r2SCAN gives HfTi2Ru3Al6 (Imm2) a maximum zone-centre vibrational frequency of the computational cell of 401.8 1/cm and a ΔH_mix relative to TiRuAl2 (F-43m) and HfRuAl2 (F-43m) of 1.121 meV atom⁻¹. r2SCAN predicts that Zr2MoGa (P4/mmm) has an unscreened plasma energy of the conduction electrons of 4.40 eV, a minimum unscreened plasma energy over polarizations of 3.82 eV, a lowest plasmon frequency of 16.95 eV, a solar-weighted absorptance of an optically thick sample of 43 %, a T_vis of a 10 nm film of 18 % and a spectral width of the indefinite-permittivity range of 0.00 eV. PBEsol predicts that WCo7 (Fm-3m) has an E_form of 0.04 eV/atom. MACE-MPA-0+D3(BJ) (machine-learned potential) predicts that NaAgNb6O16 (C2) has a compression modulus of 105 GPa. r2SCAN predicts that BaZnB2O5 (C2) has a conduction-band effective mass at 17° from [101] of 0.44 m₀, an electron effective mass along [010] of 0.56 m₀ and a conduction-band effective mass at 6° from [10−1] of 0.61 m₀. HSE06 with spin–orbit coupling gives free carriers (electrons) in NaAsS2 (P2_1/c) a Seebeck coefficient S at T = 600 K and doping concentration 1e+18 cm⁻³ of -563 μV/K, a Seebeck coefficient S at T = 600 K and doping concentration 1e+19 cm⁻³ of -366 μV/K, a Seebeck coefficient S at T = 600 K and doping concentration 1e+20 cm⁻³ of -184 μV/K and a Seebeck coefficient S at T = 600 K and doping concentration 1e+21 cm⁻³ of -58 μV/K. HSE06 with spin–orbit coupling gives holes in YCu4In (F-43m) a (PF/τ)_max (300 K) of 45 ×10¹⁰ W/(m K² s), a (PF/τ)_max (600 K) of 140 ×10¹⁰ W/(m K² s) and a (PF/τ)_max (900 K) of 220 ×10¹⁰ W/(m K² s). PET-MAD-S 1.6 (machine-learned potential) predicts that In2AlP2As (P3m1) has a lowest zone-centre optic mode frequency (negative when imaginary) of 50.50 1/cm, an average lattice thermal conductivity at 300 K of 32.65 W/mK, a phonon thermal conductivity perpendicular to the c-axis at 300 K of 35.98 W/mK, a lattice thermal conductivity parallel to c (300 K) of 25.99 W/mK and an isotopically pure lattice thermal conductivity κ_pure at 300 K, averaged over x, y and z of 32.74 W/mK.